Simulation summary

MgZrPdAg in F-43m by EAM (force field) → lowest optical phonon at the zone centre (negative if imaginary) 125.9 cm⁻¹
Ba2TiS2Te2 in I4/mmm by LDA → volume 27 Å³/atom